the potassium lithium platinum bromide KLiPtBr6 [P312] was studied in r2SCAN+rVV10, where its minimum platinum–bromine bond distance d_min equals 2.48 angstrom, its minimum lithium–bromine bond distance d_min equals 2.66 angstrom and its minimum potassium–bromine bond distance d_min equals 3.22 angstrom.

Within DFT-r2SCAN, the Sc-Tc-Tl compound Sc4TcTl3 [P4/mmm] is found to have a minimum scandium–technetium bond distance d_min of 2.81 angstrom and a minimum scandium–thallium bond distance d_min of 3.09 angstrom.

Hf2ZrTiN [P4/mmm] was studied in DFT-r2SCAN, where its minimum hafnium–nitrogen bond distance d_min equals 2.21 angstrom, its minimum zirconium–nitrogen bond distance d_min equals 2.27 angstrom and its minimum zirconium–titanium bond distance d_min equals 3.13 angstrom.

the Ba-Mg-Ag compound Ba3Mg3Ag2 [Pnma] was studied in DFT-r2SCAN, where its minimum magnesium–silver bond distance d_min equals 2.87 angstrom, its minimum barium–magnesium bond distance d_min equals 3.45 angstrom and its minimum barium–silver bond distance d_min equals 3.49 angstrom.

Fr3Ca2At2Br5 [I4/mmm] was studied in r2SCAN+rVV10, where its minimum calcium–bromine bond distance d_min equals 2.85 angstrom, its minimum calcium–astatine bond distance d_min equals 3.20 angstrom and its minimum francium–bromine bond distance d_min equals 3.87 angstrom.

Sc3NiPd2Al3 [P-62m] was studied in DFT-r2SCAN, where its minimum nickel–aluminum bond distance d_min equals 2.46 angstrom, its minimum palladium–aluminum bond distance d_min equals 2.72 angstrom and its minimum scandium–palladium bond distance d_min equals 2.78 angstrom.

Within r2SCAN+U, MnTi3Sn2(PO4)6 [R3] is found to have a minimum phosphorus–oxygen bond distance d_min of 1.50 angstrom, a minimum titanium–oxygen bond distance d_min of 1.85 angstrom, a minimum manganese–oxygen bond distance d_min of 2.07 angstrom and a minimum tin–oxygen bond distance d_min of 2.18 angstrom.

Within DFT-r2SCAN, the Ag-Au compound Ag3Au5 [Pmm2] is found to have a shortest Au–Au distance of 2.88 angstrom, a shortest Ag–Ag distance of 2.89 angstrom and a minimum silver–gold bond distance d_min of 2.89 angstrom.

the cesium thallium neptunium oxide Cs4TlNp3O12 [I4/mmm] was studied in r2SCAN+U, where its minimum neptunium–oxygen bond distance d_min equals 1.83 angstrom, its minimum thallium–oxygen bond distance d_min equals 2.63 angstrom and its minimum cesium–oxygen bond distance d_min equals 3.17 angstrom.

Within DFT-r2SCAN, the Ba-Pt-Au compound Ba2PtAu2 [C2/m] is found to have a minimum platinum–gold bond distance d_min of 2.75 angstrom and a minimum barium–platinum bond distance d_min of 3.23 angstrom.

Within r2SCAN+rVV10, C6H18Cl4N2Pd [P-1] is found to have a minimum nitrogen–hydrogen bond distance d_min of 1.03 angstrom, a minimum hydrogen–carbon bond distance d_min of 1.09 angstrom, a minimum hydrogen–chlorine bond distance d_min of 2.22 angstrom and a minimum palladium–chlorine bond distance d_min of 2.33 angstrom.

Within r2SCAN+rVV10, Na3Y2AcTe6 [C2/m] is found to have a minimum yttrium–tellurium bond distance d_min of 3.10 angstrom, a minimum sodium–tellurium bond distance d_min of 3.13 angstrom and a minimum actinium–tellurium bond distance d_min of 3.28 angstrom.

Within r2SCAN+rVV10, CeH2I3 [P-1] is found to have a shortest H–H distance of 0.75 angstrom and a minimum cerium–iodine bond distance d_min of 3.14 angstrom.

LaAg3Sn2 [C2/m] was studied in DFT-r2SCAN, where its minimum silver–tin bond distance d_min equals 2.77 angstrom, its shortest Ag–Ag distance equals 2.78 angstrom and its minimum lanthanum–silver bond distance d_min equals 3.29 angstrom.

Within DFT-r2SCAN, the Ta-V-Pt compound Ta3V3Pt2 [R32] is found to have a minimum tantalum–vanadium bond distance d_min of 2.50 angstrom and a minimum tantalum–platinum bond distance d_min of 2.76 angstrom.

Within DFT-r2SCAN, the zirconium gallium aluminum carbide Zr4GaAlC2 [P-6m2] is found to have a minimum zirconium–carbon bond distance d_min of 2.30 angstrom, a minimum zirconium–gallium bond distance d_min of 2.98 angstrom and a minimum zirconium–aluminum bond distance d_min of 3.05 angstrom.

Hg2PdNpO6 [C2/m] was studied in r2SCAN+U, where its minimum neptunium–oxygen bond distance d_min equals 1.92 angstrom, its minimum palladium–oxygen bond distance d_min equals 1.99 angstrom and its minimum mercury–oxygen bond distance d_min equals 2.14 angstrom.

MgZn2O3 [Cc] was studied in DFT-r2SCAN, where its minimum magnesium–oxygen bond distance d_min equals 1.96 angstrom and its minimum zinc–oxygen bond distance d_min equals 1.97 angstrom.

Within r2SCAN+rVV10, the gold niobium sulfide AuNb2S6 [C2/m] is found to have a minimum gold–sulfur bond distance d_min of 2.39 angstrom and a minimum niobium–sulfur bond distance d_min of 2.49 angstrom.

the Ba-Sr-Ag compound BaSrAg [C2/m] was studied in DFT-r2SCAN, where its minimum strontium–silver bond distance d_min equals 3.37 angstrom and its minimum barium–silver bond distance d_min equals 3.52 angstrom.

Within r2SCAN+rVV10, C8H24FeN2Se10Sn4 [I-4] is found to have a minimum hydrogen–carbon bond distance d_min of 1.09 angstrom, a minimum nitrogen–carbon bond distance d_min of 1.49 angstrom, a minimum iron–selenium bond distance d_min of 2.42 angstrom and a minimum tin–selenium bond distance d_min of 2.49 angstrom.

C10H4ClMnO4S [P-1] was studied in r2SCAN+rVV10, where its minimum hydrogen–carbon bond distance d_min equals 1.08 angstrom, its minimum carbon–oxygen bond distance d_min equals 1.14 angstrom, its shortest C–C distance equals 1.38 angstrom, its minimum carbon–chlorine bond distance d_min equals 1.74 angstrom, its minimum carbon–sulfur bond distance d_min equals 1.78 angstrom and its minimum manganese–carbon bond distance d_min equals 1.79 angstrom.

Within DFT-r2SCAN, Ba2InTeO6 [Fm-3m] is found to have a minimum tellurium–oxygen bond distance d_min of 2.03 angstrom, a minimum indium–oxygen bond distance d_min of 2.17 angstrom and a minimum barium–oxygen bond distance d_min of 2.97 angstrom.

Within r2SCAN+rVV10, C8H18MnN16O6 [P-1] is found to have a minimum oxygen–hydrogen bond distance d_min of 0.98 angstrom, a minimum carbon–hydrogen bond distance d_min of 1.08 angstrom, a minimum nitrogen–hydrogen bond distance d_min of 1.08 angstrom, a shortest N–N distance of 1.29 angstrom, a minimum carbon–nitrogen bond distance d_min of 1.33 angstrom and a minimum manganese–oxygen bond distance d_min of 2.18 angstrom.